Crystal & Space group & Case & Theory & Strain perpendicular to the (0001) plane [%] \\
\hline
Co-Ni compound Co$_3$Ni & R-3m & +1.5% biaxial strain in the (0001) plane & DFT-PBEsol & -0.843 \\